DFT results

According to r2SCAN, of the electrons alone, at long wavelengths, barium triselenide (BaSe₃) in P-42₁m has a birefringence Δn of 0.054 and a n of 2.695. According to r2SCAN, of the electrons alone, at long wavelengths, BiScN2 in R-3m has a birefringence Δn of 0.032 and a n of 3.485.